DFT results

| Crystal | Symmetry | Functional | Conduction-band spin-splitting coefficient α [eV Å] |
|---|---|---|---|
| cubic CoHf6Br15 | Im-3m, #229 | r2SCAN+SOC | 0.00 |